WC-type ZrTe by r2SCAN+SOC => unit cell volume 48.52 Å³, number of formula units Z 1, volume per atom 24.26 Å³